Calculated properties

* tetragonal Pb2TiO4 in I4/mmm: HSE06 unit cell volume (Z = 2) 195.5 Å³
* MnPt3O6 in Cmmm: MACE-MPA-0 (machine-learned potential) (remark: not the ground state) unit cell volume (Z = 2) 236.1 Å³
* monoclinic Co4AgRuAl4 in P2/m: PBEsol unit cell volume (10 atoms) 128.8 Å³
* beta-silicon carbide: PBEsol unit cell volume (Z = 4) 82.70 Å³
* trigonal SnGe2Se3 in P-3m1: PBE unit cell volume 145.4 Å³, number of atoms in the cell 6, volume per atom 24.23 Å³
* cubic TiO (titanium monoxide) in Pm-3m: r²SCAN+rVV10 unit cell volume 66.42 Å³, number of formula units Z 3, volume per atom 11.07 Å³
* rhombohedral PbGePAs in R3m: rev-vdW-DF2 unit cell volume (hexagonal axes) 294.8 Å³, number of formula units Z 3
* tetragonal ScLa2Y in P4/mmm: HSE06 unit cell volume (4 atoms) 136.4 Å³
* LaIn2SbTe6 in Pm: SCAN+rVV10 unit cell volume (10 atoms) 364.2 Å³
* orthorhombic Fe2Co3Ni3 in Pmmm: PBEsol unit cell volume 84.75 Å³, number of formula units Z 1
* monoclinic Zr2WTaSi4 in Pm: SevenNet-0 (machine-learned potential) unit cell volume 129.7 Å³, number of formula units Z 1
* Li4NiZn3 in P4/mmm: BEEF-vdW unit cell volume 113.4 Å³, number of formula units Z 1
* cubic AlGa3Sb4 in P-43m: LAK unit cell volume 245.4 Å³, number of formula units Z 1
* orthorhombic FeRhPt4 in Amm2: MACE-MPA-0 (machine-learned potential) unit cell volume 179.4 Å³, number of formula units Z 2
* monoclinic ordered Sn0.25Ge0.75Se0.375S0.125Te0.5 in Pm: PET-OMat-S (machine-learned potential) unit cell volume (16 atoms) 432.9 Å³
* Sr6HfSe8 in Fm-3m: r²SCAN+rVV10 unit cell volume (60 atoms) 1868 Å³, volume per atom 31.13 Å³